DFT results

According to r2SCAN, glassy Al₀.₃₈Si₀.₂₈Sr₀.₂Hf₀.₁₄O₁.₁₃₁N₀.₃₁₉ (remark: a learned potential made the glass) has a DC dielectric constant of 10.623.
According to r2SCAN, amorphous Ge36Sb14S50 (remark: a learned potential made the glass) has a DC dielectric constant of 17.5.
At the r2SCAN level, glassy Hf₀.₅₃Al₀.₃₄Sr₀.₁₃O₀.₇₄₆N₀.₆₃₆ (remark: a learned potential made the glass) shows a DC dielectric constant of 15.496.
According to r2SCAN, glassy Si₀.₈La₀.₂O₁.₃₅₈N₀.₃₆₁ (remark: a learned potential made the glass) has a DC dielectric constant of 8.401.
At the r2SCAN+rVV10 level, glassy Si₂₅Te₄₀Se₃₅ (remark: a learned potential made the glass) shows a relative permittivity εr (static) of 9.02.